Simulation summary

Task: estimate the r2SCAN+rVV10 result for La6PdTe5 (space group #12).
Answer: elastic modulus c11 94.3 GPa, elastic modulus c12 33.1 GPa, elastic modulus c13 47.3 GPa, elastic modulus c22 95.4 GPa, elastic modulus c23 46.6 GPa and elastic modulus c33 81.1 GPa